SrCa8As6 (space group R-3, rhombohedral), H interstitial, under the most favorable growth conditions for the defect | r2SCAN+rVV10 with HSE06 band edges | E_f(q = +1, EF = E_VBM): 0.62 eV | E_f(q = -1, EF = E_VBM): 2.09 eV
NaCuZr2F11 (space group P-1) | r2SCAN+U | calculated band gap: 3.29 eV
Zn2Sn2As3N (space group C2, monoclinic), F interstitial | r2SCAN | F–host binding energy for a single guest atom: 2.27 eV | relaxation volume of one F interstitial: 5.5 Å^3 | total magnetic moment of the cell with one extra F atom relative to the pristine cell: 0.00 μB
Cs3Co2F9 (space group C2/c, monoclinic), 300 K | r2SCAN+U | CV: 2.04 MJ/(m³ K)
LaYO3 (space group P2_1/m, monoclinic), 600 K | r2SCAN | lattice contribution to the thermal conductivity parallel to a: 2.2 W/(m·K) | b-direction phonon thermal conductivity kph: 3.6 W/(m·K) | κph ∥ c: 3.0 W/(m·K)
Sr2Pd4ZnGe3 (space group P-4m2) | r2SCAN | n(Pd 4d) per atom summed over filled states: 9.4 | occupied Pd 4d band centre relative to EF: -3.46 eV | n(Zn 3d) per atom summed over filled states: 10 | occupied Zn 3d band centre relative to EF: -7.48 eV | n(Ge 4s) per atom summed over filled states: 1.6 | occupied Ge 4s band centre relative to EF: -8.77 eV
Ga4B2As3Sb3 (space group P3m1, trigonal), +1.5% (0001) biaxial strain | r2SCAN | lowest Γ-point phonon frequency excluding acoustic modes (imaginary reported as negative): 35.68 1/cm
Sr2Cu2Ag (space group Immm, orthorhombic) | r2SCAN | formation energy from the elements: -0.07 eV/atom
Na2CdOF2 (space group P4/nmm) | GW (G0W0 from HSE06) | calculated band gap: 2.87 eV
Yb2Ag3RuSi4 (space group C222) | r2SCAN-L | V/N: 18.2 Å³ per atom
infinite-layer CaCuO2 | r2SCAN | percentage change in lattice constant a for a volume change of 1%: 0.22 | axial strain εc (%) at a volume strain of 1%: 0.56
RhSnRuO6 (space group P4_2nm, tetragonal) | r2SCAN | elastic stiffness constant C11: 288 GPa | elastic stiffness constant C12: 212 GPa | elastic stiffness constant C13: 179 GPa | elastic stiffness constant C33: 493 GPa | elastic stiffness constant C44: 103 GPa | elastic stiffness constant C66: 213 GPa
In2HfSiO7 (space group Cm, monoclinic), uniaxial [001] strain of -0.8% | evGW@r2SCAN | calculated direct band gap: 5.503 eV
Sc2ZnS (space group Cmcm) | PBEsol | formation energy from the elements: -1.17 eV/atom
KAlSe2 (space group R-3m, rhombohedral) | BEEF-vdW | c13: 19.56 GPa | c33: 82.20 GPa | c44: 23.88 GPa | Poisson's ratio (Voigt–Reuss–Hill average): 0.254 | vL (polycrystal): 4.508 km s⁻¹ | aggregate shear-wave velocity VS: 2.588 km s⁻¹
Ni2PdZn3 (space group P4/mmm, tetragonal) | PBEsol (remark: without LO-TO splitting) | highest-frequency Γ mode without LO–TO splitting: 242 1/cm